DFT results

Compound & Symmetry & Method & Result \\
\hline
rhombohedral CaZrP₂ & R3̄m, no. 166 & BLYP & conventional cell volume (hexagonal axes) 267.3 Å³; number of atoms in the cell 12 \\
triclinic V₂O₃ (vanadium(III) oxide) & P1̄, no. 2 & r²SCAN+U & volume of the conventional unit cell 103.9 Å³; number of atoms in the cell 10 \\
wurtzite AlN & P63mc & SCAN & volume of the conventional unit cell 41.64 Å³; number of atoms in the cell 4 \\
monoclinic Ba₃CaSb₂O₉ & C2/c, no. 15 & r2SCAN meta-GGA & cell volume 933.0 Å³; number of formula units Z 4 \\